r2SCAN+rVV10 gives half-Heusler ZrNiSn in F$\bar{4}$3m a theoretical density of 7.88 g/cm3, a formation energy ΔE$_{cp}$ relative to the most competing phases of -191 meV atom⁻¹ and a cohesive energy of 5.56 eV per atom. In the lab, it shows a density of 7.81 g/cm³ (MgAgAs type, X-ray density, X-ray powder diffraction).